DFT results

Crystal	Space group	System	Functional	Surface IP [eV]	experiment
Ca3InP3	Pnma	(100) surface, ending in half a plane of P over Ca, Ca, P, Ca, InP, InP, Ca, P, Ca, Ca and 2 P, from the bulk band edges	r2SCAN	3.61	-
SrRuO$_3$	C2/m	(100) surface, outermost layer O, subsurface Sr, from the bulk band edges	r2SCAN	4.02	-
C$_2$H$_3$CuN$_4$S	P2$_1$/c	(001) surface, outermost layer half a layer of N, subsurface H, from the bulk band edges	HSE06	6.44	-
Bi2P4O13	C2/c	(110) surface, ending in 2 O over Bi2O4, from the bulk band edges	HSE06	8.80	-
Ba$_2$CrNbO$_6$	P6$_3$/mmc	(10$\bar{1}$0) surface, outermost layer half a layer of O, subsurface Ba$_3$Nb$_2$O$_2$, from the bulk band edges	r2SCAN+U	5.22	-
BaCa$_6$O(PO$_4$)$_4$	R$\bar{3}$m	(01$\bar{1}$2) surface, outermost layer 2 O, subsurface Ca, from the bulk band edges	r2SCAN	5.15	-
Rb4Mg3H10	Cmce	(110) surface, ending in H over Mg, from the bulk band edges	HSE06	4.92	-
Ba$_2$ZnO$_3$	C2/c	(10$\bar{1}$) surface, outermost layer BaZn, subsurface BaO$_2$, from the bulk band edges	r2SCAN	3.53	-
low cristobalite (SiO$_2$)	-	(101) surface, film thickness 4.1 Å	WC	8.22	SiO2 (amorphous): surface ionisation energy 9.4 eV
Mg2ZnO3	I4/mmm	(110) surface	r2SCAN	5.00	-
Rb$_2$NaMnH$_6$	P$\bar{3}$m1	(11$\bar{2}$0) surface, film thickness 5.9 Å	HISS	4.06	-
Si$_2$BAs	I$\bar{4}$2d	(001) surface, outermost layer half a layer of BAs, subsurface 2 Si, from the bulk band edges	HSE06	5.25	-
RbGaCr$_2$O$_8$	C2/m	(11$\bar{2}$) surface, outermost layer O, subsurface O and 2 O, from the bulk band edges	HSE06	8.80	-
IrGa$_3$	P4$_2$/mnm	(100) surface, outermost layer 2 Ga, subsurface 2 Ga and Ir, from the bulk band edges	HSE06	4.47	-
CdAlSbTe	R3m	(11$\bar{2}$0) surface	r2SCAN+rVV10	5.31	-
La15GdO24	C2	(001) surface, ending in LaO2 over O, from the bulk band edges	HSE06	5.12	-
Mg$_3$Mo$_2$O$_9$	Pnma	(001) surface	r2SCAN	8.62	-
GeO	Pca2$_1$	(010) surface, outermost layer Ge, subsurface O, from the bulk band edges	HSE06	5.38	-
chalcopyrite CuBSe2	I-42d	(110) surface, 7.4 Å film	TASK	5.06	-
Tl2PdHgCl6	C2/m	(100) surface, 10.3 Å film	r2SCAN	6.26	-
Y$_2$AlCrO$_6$	P2$_1$/c	(10$\bar{1}$) surface, outermost layer 2 O, subsurface O, from the bulk band edges	HSE06	6.35	-
ordered Mg$_{0.5}$Zn$_{0.5}$SiP$_2$	I$\bar{4}$	(001) surface, outermost layer half a layer of P, subsurface ZnSi, from the bulk band edges	HSE06	6.35	-
rock-salt MgS	-	(110) surface, outermost layer half a layer of MgS, subsurface MgS, from the bulk band edges	r2SCAN	5.69	-
Sr2NiO3	P42/mmc	(001) surface, no spin	r2SCAN	2.27	-
In2AsP	P-4m2	(112) surface	r2SCAN	5.23	-
Ba4Si3Br2	P21/c	(010) surface, ending in Ba over Ba and Ba, from the bulk band edges	HSE06	2.97	-
Ca$_2$ZrS$_4$	Pbam	(010) surface, outermost layer S, subsurface Zr, from the bulk band edges	r2SCAN	6.22	-
wurtzite GaN	P6$_3$mc	(10$\bar{1}$0) surface	r2SCAN	5.86	GaN (P63mc): surface ionisation energy 7.5 eV (p-type; sum of electron affinity and band gap)
C12H8Hg2I4N6	P-1	(11-1) surface, ending in H (out of CH3) over CH2 (out of CH3) and 2 C, from the bulk band edges	HSE06	6.29	-
ordered Hf$_{0.75}$Zr$_{0.25}$O$_2$	P$\bar{1}$	(102) surface, outermost layer 4 O, subsurface 2 O, from the bulk band edges	HSE06	6.93	-
Sr6HfO8	Fm-3m	(210) surface, ending in O over Sr4O2, from the bulk band edges	r2SCAN	4.15	-
ordered In$_{0.5}$Ga$_{0.5}$N	P$\bar{4}$m2	(118) surface	r2SCAN	5.48	-